{"compound": "CaNi2Sb2", "space_group": "I4/mmm, No. 139", "method": "r2SCAN", "real part of the relative permittivity at 633 nm": 2.4, "imaginary permittivity ε″ at 633 nm": 14}
{"compound": "2H beta-GaSe", "system": "conduction-band electrons", "method": "r2SCAN + spin-orbit coupling", "max. power factor/τ (Seebeck magnitude ≥ 100 μV/K, T = 300 K) [×10¹⁰ W/(m K² s)]": 22}